DFT-r2SCAN predicts that the (110) facet of Co4Ga (I4/m, tetragonal) (terminated by a half layer of Ga, with Co beneath) has a work function of 4.52 eV.
DFT-HSE06 gives the (010) facet of LaPdCuSn2 (P21/m, monoclinic) (film thickness 11.1 Å) a work function of 4.02 eV.
DFT-r2SCAN gives the (103) facet of BaSrZn (I4mm, tetragonal) (Sr-terminated, with Zn beneath) a work function of 2.63 eV.
DFT-PBEsol predicts that the (11-20) facet of Cs2NaMnH6 (P-3m1, trigonal) (film thickness 9.3 Å) has a work function of 1.93 eV.
DFT-PBEsol predicts that the (114) facet of Ag2Au3Zn3 (Immm, orthorhombic) has a work function of 4.84 eV.
DFT-r2SCAN gives the (10-10) facet of BaAu5 (P6/mmm, hexagonal) (terminated by a half layer of BaAu, with Au beneath) a work function of 3.04 eV.
DFT-HSE06 predicts that the (001) facet of Ca3IrSn3 (C2/m, monoclinic) (film thickness 14.3 Å) has a work function of 3.81 eV.
DFT-r2SCAN gives the (100) facet of E-phase TiNiSi (Ti-terminated, with Ti beneath) a work function of 3.55 eV.
DFT-r2SCAN predicts that the (0001) facet of Ni5P2 (P63cm, hexagonal) (terminated by 3 Ni, with 2 Ni beneath) has a work function of 4.68 eV.
r2SCAN+rVV10+SOC gives the (110) surface of NbPt2 (I4/mmm) (4.8 Å film) a work function of 4.81 eV.
DFT-r2SCAN gives the (20-1) facet of TaCo2B2 (C2/m, monoclinic) a work function of 4.41 eV.
r2SCAN+rVV10 gives the (110) facet of NbRh (Pmma, orthorhombic) (film thickness 5.1 Å) a work function of 4.15 eV.
r2SCAN+SOC gives the (110) surface of MgScPtAu (F-43m) (4.6 Å film) a work function of 3.80 eV.
DFT-r2SCAN gives the (10-10) surface of Nb7S8 (P3m1) (ending in 2 S over 2 Nb) a work function of 4.24 eV.
DFT-r2SCAN gives the (31-1) facet of Ti4TaV (C2/m, monoclinic) a work function of 3.53 eV.
DFT-r2SCAN predicts that the (001) facet of BaPt5Si2 (Immm, orthorhombic) has a work function of 2.79 eV.
DFT-r2SCAN gives the (10-11) facet of hexagonal perovskite Ba3NiIr2O9 (BaO-terminated, with BaO beneath) a work function of 3.08 eV.
BEEF-vdW gives the (101) facet of Ta2VMo3 (P4/mmm, tetragonal) (film thickness 9.0 Å) a work function of 3.98 eV.
DFT-r2SCAN predicts that the (100) surface of Fe3Co4Ge (P4/mmm) (ending in FeCo2Ge over Fe2Co2) has a work function of 4.68 eV.
DFT-r2SCAN gives the (001) facet of Fe2CuGe2 (Pmma, orthorhombic) (terminated by a half layer of Cu, with Fe beneath) a work function of 4.43 eV.
DFT-r2SCAN gives the (101) facet of FePd2 (I4/mmm, tetragonal) (Pd-terminated, with Pd beneath) a work function of 4.53 eV.
DFT-PBEsol predicts that the (101) facet of Sc5O7 (C2/m, monoclinic) has a work function of 2.96 eV.
DFT-r2SCAN gives the (010) surface of Lu3Co2Si3 (Cmcm) a work function of 3.08 eV.
DFT-r2SCAN predicts that the (0001) surface of Ba6Ga5O (R-3c) (ending in O over Ga) has a work function of 2.85 eV.